DFT results

With r2SCAN, we obtain for tetragonal CaLaS<sub>2</sub> (space group P4/mmm, tetragonal) a formation energy of -2.4 eV per atom.